First-principles data

## ordered Mg0.4Zn0.6O (space group I-4m2), -3% (001) biaxial strain
DD-r²SCANH results
calculated smallest direct gap: 4.092 eV
experiment: Mg0.4Zn0.6O (alloy, wurtzite, P63mc): optical gap = 4.35 eV (film, 298 K, direct-gap plot, excitonic edge, barrier layer, optical transmittance)

## anti-Ruddlesden-Popper Ca4Sb2O
r²SCAN+rVV10 and r²SCAN results
electron Frohlich coupling: 1.01
electron polaron binding: 29 meV
electron polaron mass: 0.30 m_e
hole Frohlich coupling: 1.16
hole polaron binding: 33 meV
hole polaron mass: 0.48 m_e

## C14H16O2Pd (space group C2221)
r²SCAN+rVV10 results
volume: 8.6 Å³ per atom

## SnSi3 (space group Imm2)
GFN1-xTB (tight binding) results
volume: 24.1 Å³ per atom

## Eu2GeO7C (space group P-1)
DFT (r2SCAN) results
magnetic moment: 1.09 μB per atom

## Ca2Pd3CuSi4 (space group P-4m2)
DFT (r2SCAN) results
field gradient Vzz (Ca): 1.10 ×10²¹ V/m²
field gradient's asymmetry (Ca): 0.18
quadrupole coupling size (Ca): 1.08 MHz
highest NQR line (Ca): 0.231 MHz
field gradient Vzz (Cu): 0.79 ×10²¹ V/m²
field gradient's asymmetry (Cu): 0.00

## Cd5HgS4Te2 (space group R3)
HISS results
elastic Debye temperature: 196.2 K

## ZnAuCuNi (space group Pmmm)
DFT (r2SCAN) results
volume: 13.1 Å³ per atom

## Cu5Pt6 (space group P1)
DFT (r2SCAN) results
states at the Fermi level: 0.64 per eV per atom

## Ag3AsSe4 (space group I-42m), electrons
r²SCAN + SOC results
remark: The undoped crystal's own electrons and holes change the coefficient by 10 μV/K or more up to 10¹⁸ per cm³ at 300 K, up to 10¹⁹ at 600 K and up to 10²⁰ at 900 K, and the second set's often at heavier doping and lower temperature too. Those values hang on the gap, and on giving electrons and holes the same relaxation time. r2SCAN usually makes a gap too narrow. HSE06 gives these bands a gap of 0.56 eV
highest power factor over relaxation time (300 K): 4.2 ×10¹⁰ W/(m K² s)
highest power factor over relaxation time (600 K): 14 ×10¹⁰ W/(m K² s)
highest power factor over relaxation time (900 K): 25 ×10¹⁰ W/(m K² s)

## chromium(II) fluoride (space group Pbca)
r²SCAN+U results
bulk modulus: 57 GPa

## W2AmRbO8 (space group C2/c)
DFT (r2SCAN) results
energy above hull: 0.0 meV/atom
cohesive energy: 6.11 eV/atom
density: 8.19 g/cm³
formation energy with spin-orbit coupling: -2.633 eV/atom

## P42/nmc HfO2(101) on P63/mmc InSe(0001)
r²SCAN+rVV10 with HSE06 band edges results
valence offset (film less substrate): -2.16 eV
conduction offset (film less substrate): 3.03 eV

## MoVB2 (space group Amm2)
DFT (r2SCAN) results
interband ε2 (0.5 eV): 58
interband ε2 (0.75 eV): 40
interband ε2 (1 eV): 30
interband ε2 (1.25 eV): 32
interband ε2 (1.5 eV): 25
interband ε2 (2 eV): 20

## AlBN2 (space group P-4m2)
DFT-LDA results
remark: doubtful
hole mass (harmonic mean over directions): 0.918 m_e

## InGa4As5 (space group Imm2)
r²SCAN+rVV10 results
lattice thermal conductivity in its best direction at 300 K by the Boltzmann equation in r2SCAN: 24.53 W/(m K)